{"formula": "MgPb2S2Se", "sg": "P-3m1, trigonal", "xc": "DFT (PBEsol)", "lowest optical-branch frequency at the BZ center (negative for an imaginary mode) [1/cm]": 50.62, "orientation-averaged phonon thermal conductivity at room temperature [W/mK]": 1.103, "κ_L (⊥ c, 300 K) [W/mK]": 1.081, "c-axis κ_lat at room temperature [W/mK]": 1.146, "κ_l,avg (300 K, no isotope scattering) [W/mK]": 1.105}
{"formula": "BaFGaSi", "sg": "P4/nmm, tetragonal", "case": "on the lattice of BaAlSiF", "xc": "PET-MAD-S 1.6 (machine-learned potential)", "lowest optical-branch frequency at the BZ center (negative for an imaginary mode) [1/cm]": 67.92}